| Formula | Space group | Functional | Result |
|---|---|---|---|
| SrIrIn<sub>2</sub>Ga<sub>2</sub> | Pmma, no. 51 | r2SCAN | interband imaginary permittivity ε″ at 3 eV 14; interband imaginary permittivity ε″ at 5 eV 7.6 |
| BaPdSi | P2<sub>1</sub>/c, no. 14 | r2SCAN | interband imaginary permittivity ε″ at 3 eV 8.6; interband imaginary permittivity ε″ at 5 eV 5.9 |
| Nb4AuSnC2 | P-6m2 | r2SCAN | interband imaginary permittivity ε″ at 0.5 eV 62; interband imaginary permittivity ε″ at 0.75 eV 67; interband imaginary permittivity ε″ at 1 eV 48; interband imaginary permittivity ε″ at 1.25 eV 49; interband imaginary permittivity ε″ at 1.5 eV 35; interband imaginary permittivity ε″ at 2 eV 16 |
| Dy<sub>9</sub>Sb<sub>5</sub>O<sub>5</sub> | P4/n, no. 85 | r2SCAN | interband imaginary permittivity ε″ at 3 eV 9.4; interband imaginary permittivity ε″ at 5 eV 8.8 |
| Tc<sub>6</sub>PdPt | P-6m2, no. 187 | r2SCAN | interband imaginary permittivity ε″ at 3 eV 39; interband imaginary permittivity ε″ at 5 eV 10 |
| Bi<sub>3</sub>Te<sub>2</sub>Se | P-3m1, no. 164 | r2SCAN+rVV10 | interband imaginary permittivity ε″ at 3 eV 26; interband imaginary permittivity ε″ at 5 eV 2.5 |
| Zr<sub>2</sub>RuIn | P2/m, no. 10 | r2SCAN | interband imaginary permittivity ε″ at 0.5 eV 50; interband imaginary permittivity ε″ at 0.75 eV 31; interband imaginary permittivity ε″ at 1 eV 27; interband imaginary permittivity ε″ at 1.25 eV 31; interband imaginary permittivity ε″ at 1.5 eV 34; interband imaginary permittivity ε″ at 2 eV 27 |
| PaCoGeH | P-6m2, no. 187 | r2SCAN | interband imaginary permittivity ε″ at 0.5 eV 27; interband imaginary permittivity ε″ at 0.75 eV 13; interband imaginary permittivity ε″ at 1 eV 16; interband imaginary permittivity ε″ at 1.25 eV 25; interband imaginary permittivity ε″ at 1.5 eV 33; interband imaginary permittivity ε″ at 2 eV 28 |
| Sn3Se2S | Immm | r2SCAN+rVV10 | interband imaginary permittivity ε″ at 3 eV 19; interband imaginary permittivity ε″ at 5 eV 4.8 |
| YCoRuGa<sub>2</sub> | I-4m2, no. 119 | r2SCAN | interband imaginary permittivity ε″ at 3 eV 10; interband imaginary permittivity ε″ at 5 eV 6.1 |
| Sr<sub>2</sub>MgAu<sub>3</sub>Zn<sub>4</sub> | P-4m2, no. 115 | r2SCAN | interband imaginary permittivity ε″ at 0.5 eV 71; interband imaginary permittivity ε″ at 0.75 eV 45; interband imaginary permittivity ε″ at 1 eV 30; interband imaginary permittivity ε″ at 1.25 eV 24; interband imaginary permittivity ε″ at 1.5 eV 21; interband imaginary permittivity ε″ at 2 eV 13 |
| CaMgNi<sub>2</sub>Ge<sub>2</sub> | P-3m1, no. 164 | r2SCAN | interband imaginary permittivity ε″ at 0.5 eV 34; interband imaginary permittivity ε″ at 0.75 eV 34; interband imaginary permittivity ε″ at 1 eV 19; interband imaginary permittivity ε″ at 1.25 eV 14; interband imaginary permittivity ε″ at 1.5 eV 14; interband imaginary permittivity ε″ at 2 eV 11 |